First-principles data

r2SCAN+U gives monoclinic WMoO₆ in P2/m, no. 10 a formation energy of -2.0 eV per atom.